* LaY<sub>2</sub>NC<sub>2</sub> in P-3m1, -1% equibiaxial strain in (0001): HSE calculated band gap 0.0 eV
* BaPt<sub>2</sub>Sn<sub>2</sub> in P2<sub>1</sub>/m: r²SCAN Ba-5d N(E<sub>F</sub>) per eV per Ba atom 0.42, Pt-5d N(E<sub>F</sub>) per eV per Pt atom 0.24, Sn-5s N(E<sub>F</sub>) per eV per Sn atom 0.048, Sn-5p N(E<sub>F</sub>) per eV per Sn atom 0.47
* Nd<sub>5</sub>Ni<sub>2</sub>Sb(102) in I4/mcm, non-spin-polarized: r²SCAN surface energy 0.9 J m-2
* Pd2Si in P-62m, Mn substituting for Si (site 1 of 2), 11.1% Mn: PBEsol+DMFT maximum long-time d-shell magnetic moment in the paramagnetic phase 4.232 Bohr magnetons, max. instantaneous d moment 4.295 Bohr magnetons
* ScZrRh<sub>6</sub> in P6<sub>3</sub>/mmc: r²SCAN mean atomic volume 15 A^3/atom
* Cu<sub>2</sub>MgSiSe<sub>2</sub>S<sub>2</sub> in C2: a learned potential, harmonic, on a structure that the potential relaxed and DFT didn't frequency of the softest zone-centre optic mode with a machine-learning interatomic potential (negative when imaginary) 69 cm⁻¹, highest zone-centre mode wavenumber from an ML force field neglecting LO/TO splitting 512 cm⁻¹, MLIP-predicted frequency of the softest cell-doubling mode (negative for an unstable mode) 50 cm⁻¹, MLIP minimum phonon frequency ω<sub>min</sub> (negative if imaginary, otherwise 0) 0 cm⁻¹, phonon ω<sub>max</sub> (MLIP) 544 cm⁻¹, average vibrational frequency calculated with a machine-learned force field 219 cm⁻¹
* HfSeS/PdSe<sub>2</sub> bilayer: r2SCAN+rVV10 interface binding energy 13.82 meV/Å², interlayer distance 3.251 angstrom, interface dipole Δ 0.044 eV
* h-boron nitride in P6<sub>3</sub>/mmc, Ca<sub>B</sub>: HSE donor level (+/0) above E<sub>v</sub> 1.35 eV, donor level (+/0) below E<sub>c</sub> 4.17 eV, acceptor level (0/-) above E<sub>v</sub> 2.32 eV, acceptor level (0/-) below E<sub>c</sub> 3.20 eV